Simulation summary

vdW-DF3-opt2 predicts that hexagonal B2Nb has a unit-cell volume of 27.71 Å³, a number of atoms in the cell of 3 and a volume per atom of 9.237 Å³. OFR2 predicts that AuCa2Sb (No. 139) has a unit-cell volume (8 atoms) of 203.5 Å³. r2SCAN gives Ta2Ti3Zn (No. 65) a cell volume V of 201.7 Å³ and a number of formula units Z of 2. SevenNet-l3i5 (machine-learned potential) gives ClO4Sb2Y (No. 123) a unit-cell volume of 128.1 Å³ and a number of atoms in the cell of 8. r2SCAN gives BrClCo (No. 31) a conventional cell volume of 130.6 Å³ and a number of atoms in the cell of 6. r2SCAN predicts that defect chalcopyrite In2Se4Zn has a cell volume (Z = 2) of 384.6 Å³. PBEsol predicts that Pd8Se7S (P1) has a conventional cell volume of 306.3 Å³ and a number of formula units Z of 1. PBE+D3 gives LaZn2 (P6/mmm) a unit cell volume (3 atoms) of 66.37 Å³ and a volume per atom of 22.12 Å³. PBEsol0 predicts that Al2NaO6Ta (No. 148) has a volume of the unit cell (hexagonal axes) of 321.7 Å³ and a number of formula units Z of 3. HSE06 predicts that D022 Al3Nb has a volume of the unit cell of 125.8 Å³ and a number of atoms in the cell of 8. PBE gives Ag2NbO6Ta (No. 8) a unit cell volume (20 atoms) of 256.5 Å³. r²SCAN+rVV10 gives C12H30N2O7 (No. 146) a cell volume (hexagonal axes, Z = 3) of 1125 Å³ and a volume per atom of 7.350 Å³. HSE06 predicts that Ac2O4Ra (No. 62) has a cell volume V of 557.5 Å³ and a number of formula units Z of 4. revPBE gives CdS2Zn (No. 156) a volume of the unit cell of 383.8 Å³, a number of formula units Z of 4 and a volume per atom of 23.99 Å³. r2SCAN predicts that Ni2PrSi2 (No. 139) has a cell volume (10 atoms) of 158.4 Å³ and a volume per atom of 15.84 Å³. vdW-DF2 predicts that Br2Cl2CsMgRb (No. 107) has a unit cell volume of 475.1 Å³ and a number of atoms in the cell of 14. PET-OMat-S (machine-learned potential) predicts that isoferroplatinum (FePt3) (remark: not the ground state) has a unit cell volume of 59.62 Å³ and a number of formula units Z of 1. r2SCAN predicts that BaMgPt2In (F222) has a volume of the unit cell (20 atoms) of 468.7 Å³. PBE+D3 predicts that Cu2Se4SnZn (No. 121) has a volume of the conventional unit cell (Z = 2) of 373.8 Å³. rev-vdW-DF2 gives Ge2S2SeTe (No. 6) a unit cell volume of 137.2 Å³ and a number of formula units Z of 1. revPBE+D3 gives distorted inverse spinel CuLiO4V a unit cell volume (Z = 4) of 284.8 Å³ and a volume per atom of 10.17 Å³. rVV10 gives Re2S3Se (No. 6) a unit cell volume of 114.5 Å³ and a number of formula units Z of 1. r2SCAN predicts that Al3As4Ga2Sb (No. 44) has a unit cell volume (20 atoms) of 480.6 Å³. r2SCAN gives AsB3PSb (No. 156) a volume of the unit cell of 86.79 Å³, a number of formula units Z of 1 and a volume per atom of 14.46 Å³. mBEEF predicts that Hf2Si (No. 140) has a volume of the unit cell (Z = 4) of 216.7 Å³. EAM (force field) gives MoNi8 (No. 139) a unit cell volume (18 atoms) of 202.9 Å³ and a volume per atom of 11.27 Å³. r2SCAN gives YNaSn2S4 (P2/m) a cell volume V (Z = 1) of 188.9 Å³ and a volume per atom of 23.61 Å³. PET-OMAD-S (machine-learned potential) predicts that Ga4InP4Sb (No. 160) has a volume of the unit cell (hexagonal axes) of 674.3 Å³ and a number of atoms in the cell of 30. SevenNet-l3i5 (machine-learned potential) gives FeNb2V3 (No. 166) a unit cell volume (hexagonal axes) of 262.8 Å³, a number of atoms in the cell of 18 and a volume per atom of 14.60 Å³. r²SCAN+SOC gives Al3Ta2 (No. 12) a volume of the conventional unit cell (Z = 2) of 163.9 Å³. r2SCAN gives As4Ge5 (No. 12) a cell volume V of 1090 Å³ and a number of atoms in the cell of 36. SevenNet-0 (machine-learned potential) predicts that Cu2ZnSnS4 (I-42m) has a unit cell volume (Z = 2) of 325.8 Å³.